Fe₄SeTe₃ (space group P4mm, #99); PBE+D3(BJ) (remark: another spin order may be lower); total spin moment 7.80 μB/formula unit
DyNiZn (space group Pnma, #62); r2SCAN meta-GGA (remark: 4f moments left out); total spin moment 0.00 μB/formula unit
B2 TiFe; RPBE; total spin moment 0.00 μB/formula unit
Ba₂Sc₂O₅ (space group Ima2, #46); r2SCAN meta-GGA; total spin moment 0.00 μB/formula unit
Rb2InGaH4 (space group Pmma); r2SCAN meta-GGA; total spin moment 0.00 μB/formula unit
Tl4PbBi3 (space group P3m1); r2SCAN meta-GGA; total spin moment 0.00 μB/formula unit
CoMo₂F₁₂ (space group P-1, #2); r2SCAN+U+rVV10; total spin moment 1.00 μB/formula unit
W₄CoNi₄Pt₃ (space group Pmm2, #25); r2SCAN meta-GGA; total spin moment 0.00 μB/formula unit